compound; space group; case; theory; remark; me* [m_e]
rhombohedral Al8PAs5Sb2; R3m; +0.5% (11-20) biaxial strain; DFT (PBEsol); doubtful; 0.34